Compound	Symmetry	Theory	Remark	Result
monoclinic In3ScEr2Te6	#12	r2SCAN+rVV10	-	unit cell volume (24 atoms) 763.4 Å³
rhombohedral Sn3Si4C3	#160	HISS	-	unit cell volume (hexagonal axes) 522.7 Å³; number of atoms in the cell 30; volume per atom 17.42 Å³
LaIrSb	I41md	r2SCAN+rVV10	-	unit cell volume 298.9 Å³; number of atoms in the cell 12
cubic mercuric fluoride	-	GGA-PBEsol	-	unit cell volume (12 atoms) 170.6 Å³
orthorhombic ZnCdMg6O8	#65	revPBE+D3	-	unit cell volume (32 atoms) 327.3 Å³
monoclinic GdKSeS	#10	SevenNet-l3i5+D3(BJ) (machine-learned potential)	-	unit cell volume 219.0 Å³; number of atoms in the cell 8; volume per atom 27.37 Å³
skippenite (Bi2Se2Te)	#166	PBE+D3(BJ)	-	unit cell volume (hexagonal axes, Z = 3) 448.2 Å³
hexagonal titanium (Ti)	#191	LAK	-	unit cell volume 53.11 Å³; number of atoms in the cell 3
Cs2KI3	P-3m1	GGA-PBEsol	-	unit cell volume 307.2 Å³; number of formula units Z 1
orthorhombic Al3V4Ta	#47	r²SCAN	-	unit cell volume 119.4 Å³; number of formula units Z 1
tetragonal TlNaCsPO4	#82	GGA-PBEsol	-	unit cell volume 277.2 Å³; number of formula units Z 2; volume per atom 17.32 Å³
monoclinic VAuO3	#8	PET-OMAD-S (machine-learned potential)	-	unit cell volume (Z = 2) 157.7 Å³
tetragonal Al2CuKSe4	#82	LC-ωPBE	-	unit cell volume (Z = 2) 396.4 Å³; volume per atom 24.77 Å³
Ba2Pd6GaAs	R-3m	HSE	-	unit cell volume (hexagonal axes) 662.8 Å³; number of atoms in the cell 30; volume per atom 22.09 Å³
cubic Pa2Pr2O7	#227	r²SCAN	-	unit cell volume (88 atoms) 1349 Å³
cubic Al4As3P	#215	PET-OMat-S (machine-learned potential)	-	unit cell volume 182.7 Å³; number of formula units Z 1; volume per atom 22.84 Å³
KI	Fm-3m	RPBE	-	unit cell volume (8 atoms) 402.2 Å³
Al3InBr12	C2	PET-OMat-S+D3(BJ) (machine-learned potential)	-	unit cell volume 904.8 Å³; number of atoms in the cell 32
TiVNb6	P4/mmm	PET-MAD-S 1.6 (machine-learned potential)	-	unit cell volume (Z = 1) 140.3 Å³; volume per atom 17.53 Å³
trigonal GaAlYN3	#156	DFT-LDA	-	unit cell volume (6 atoms) 62.58 Å³
rhombohedral NbSiC2	#160	r2SCAN+SOC	-	unit cell volume (hexagonal axes) 147.6 Å³; number of atoms in the cell 12
tetragonal ZnMgFe4Mn2N2	#139	HSEsol	-	unit cell volume 233.3 Å³; number of formula units Z 2
tetragonal PdNb	#123	GGA-PBEsol	doubtful: the cell isn't fully relaxed	unit cell volume 31.42 Å³; number of formula units Z 1
tetragonal PtRh3Y2Ge4	#115	r²SCAN	-	unit cell volume 176.5 Å³; number of atoms in the cell 10